Simulation summary

r2SCAN meta-GGA predicts that SrAl₂SiO₃N₂ (P2₁2₁2₁, #19) has a V/N of 12.5 Å^3/atom.